Computed values

MgMn₂ (P6₃/mmc, No. 194) by r2SCAN → bulk modulus B0 53 GPa